With SevenNet-l3i5 (machine-learned potential), we obtain for PbCsCO3F (P-6m2) a conventional cell volume of 131.4 Å³ and a number of formula units Z of 1.